Calculated properties

r²SCAN+rVV10 run on monoclinic Br2ClPr [#11] (remark: 4f levels left out) finished: E_hull = 0.0 meV/atom, ρ = 4.89 g/cm^3
r2SCAN run on Sr3Mg2Cu2As4 [P-3m1] finished: computed Eg (direct) = 0.87 eV
r²SCAN+rVV10 run on triclinic C7H11NOS [#2] finished: ΔE(VB1–VB2) = 0.33 eV
r²SCAN+rVV10 run on I-42m Cu2ZnGeSe4(101) on P63/mmc WS2(0001) finished: work of interfacial separation = 0.24 J m⁻², shortest distance across the interface = 3.32 Å, interface dipole potential step ΔV = -0.03 eV
r2SCAN run on orthorhombic Sr2AuIn5 intermetallic [#63] finished: density of states at the Fermi level with spin-orbit coupling = 0.36 per eV per atom
r2SCAN run on hexagonal LaCoNi intermetallic [#187] finished: 3d-projected electron count per Ni site in the occupied bands = 8.9, occupied Ni 3d band centre relative to EF = -1.96 eV
r2SCAN run on MgSn2O3 [Pnma], at 600 K finished: median vg of heat-carrying phonons along the κ_max direction = 1.8 km s⁻¹, κ-weighted median phonon lifetime for transport along the most conductive direction = 3.1 ps
r²SCAN+rVV10 run on orthorhombic lanthanum indium selenide La3InSe6 [#36] finished: volume = 30.0 Å^3/atom
PBEsol run on orthorhombic SrMg4Ga2 intermetallic [#65], (100) facet, 9.0 Å slab (remark: doubtful) finished: DOS near EF (about ±0.2 eV) = 0.518 states/eV per atom
rVV10 run on AlGa2P3Ge3S3 [P31m] finished: harmonic average of the effective mass of holes over crystal directions = 0.312 m₀, isotropic shear modulus μ (Hill approximation) = 22.40 GPa, Young's modulus (Voigt–Reuss–Hill average) = 55.62 GPa, highest Γ-point phonon frequency of the simulation cell = 402.2 cm-1, ΔE_mix vs. P3m1 AlPGeS and P3m1 GaPGeS = -3.687 meV/atom, Poisson's ratio from the Hill-averaged bulk and shear moduli = 0.242
PBEsol run on hexagonal beryllium copper phosphide BeCuP [#186] (remark: without LO-TO splitting) finished: highest Γ-point phonon frequency = 644 cm-1
PBEsol run on rhombohedral B2BaGeO6 [#148] finished: lowest optical phonon frequency at Γ (imaginary shown as negative) = 100.8 cm-1, average high-frequency dielectric constant = 3.338, isotropic average of the lattice thermal conductivity tensor at 300 K = 5.586 W/m·K, basal-plane (⊥ c) lattice thermal conductivity at T = 300 K = 6.770 W/m·K, κph ∥ c at 300 K = 3.217 W/m·K, lattice thermal conductivity (κxx + κyy + κzz)/3 at 300 K with one isotope per element = 5.649 W/m·K